| crystal | symmetry | theory | unit cell volume (Z = 4) [Å³] | volume per atom [Å³] |
|---|---|---|---|---|
| O4 Ti1 W1 | I4$_1$md | DFT-r2SCAN | 262.5 | 10.94 |